Simulation summary

DFT-r2SCAN gives the (001) surface of Hf2GaAs3 (P-4m2) (remark: on (001), C next to Hf, H to As) an energy of CH4's fragments side by side in r2SCAN of 1.45 eV.
DFT-r2SCAN predicts that the (1 0 1) surface plane of YRh$_{2}$As (Pnma, orthorhombic) (remark: on (101), next to Rh and Y) has an energy of CH4's fragments side by side in r2SCAN of -0.09 eV.